| formula | space group | functional | result |
|---|---|---|---|
| AuSr6N | C2/m, #12 | r2SCAN+D3(BJ) | cell volume (Z = 2) 621.9 Å³ |
| ditantalum pentoxide | Pmmn, #59 | DFT-LDA | cell volume (14 atoms) 188.9 Å³ |
| MgSiSb2 | R3m, #160 | DFT (PBE) | cell volume (hexagonal axes, 12 atoms) 377.6 Å³ |
| Li3As2SbO6 | C2/m, #12 | DFT (PBE) | cell volume 290.1 Å³; number of formula units Z 2 |
| beryllium carbonate | P6_3/m, #176 | r2SCAN+rVV10 | cell volume 110.6 Å³; number of formula units Z 2 |
| Zn4Mg2Se4STe | P1, #1 | r2SCAN meta-GGA | cell volume 291.3 Å³; number of atoms in the cell 12 |
| FrInO2 | I-42d | AM05 | cell volume (16 atoms) 348.9 Å³ |
| Sc4PtB2As | I4/mcm | r2SCAN meta-GGA | cell volume 505.6 Å³; number of formula units Z 4 |
| gallium(III) antimonide | - | revTPSS | cell volume 229.5 Å³; number of atoms in the cell 8 |
| 2H-AgGaO2 | P63/mmc | r2SCAN meta-GGA | cell volume 95.76 Å³; number of atoms in the cell 8 |
| RbHTe | P63mc | r2SCAN meta-GGA | cell volume 216.7 Å³; number of atoms in the cell 6; volume per atom 36.11 Å³ |
| CsLiPt8Cd2In13 | P-4m2 | r2SCAN+rVV10 | cell volume (50 atoms) 1092 Å³; volume per atom 21.84 Å³ |
| Cu2Li2SiTe3Se | Pnma, #62 | r2SCAN meta-GGA | cell volume (36 atoms) 846.4 Å³ |
| InBi8Se12 | P-3m1, #164 | r2SCAN+rVV10 | cell volume (21 atoms) 629.8 Å³ |
| Ti2MoHfN4 | I-4m2, #119 | PET-MAD-S 1.6 (machine-learned potential) | cell volume (16 atoms) 163.0 Å³; volume per atom 10.19 Å³ |
| AlMnLa2O6 | P4/mmm, #123 | r2SCAN meta-GGA | cell volume (10 atoms) 113.7 Å³ |
| GaNi | P2_13, #198 | r2SCAN meta-GGA | cell volume (8 atoms) 97.84 Å³; volume per atom 12.23 Å³ |
| AlAg3 | Pmmn, #59 | HSE06 hybrid DFT | cell volume (8 atoms) 135.5 Å³ |
| SnNaN | P6_3mc, #186 | PET-MAD-S 1.6 (machine-learned potential) | cell volume 105.7 Å³; number of atoms in the cell 6 |
| NiTh3As6 | P4/nmm, #129 | r2SCAN meta-GGA | cell volume (20 atoms) 447.6 Å³ |
| B20 RuGe | - | DFT (PBEsol) | cell volume (Z = 4) 113.8 Å³ |
| Cm6OsO12 | R-3, #148 | r2SCAN meta-GGA | cell volume (hexagonal axes, 57 atoms) 828.8 Å³ |
| NbPbBa2O6 | P4/mmm, #123 | DFT (PBEsol) | cell volume 154.4 Å³; number of atoms in the cell 10 |
| MgNaAs | P4/nmm, #129 | r2SCAN+rVV10 | cell volume (6 atoms) 135.8 Å³ |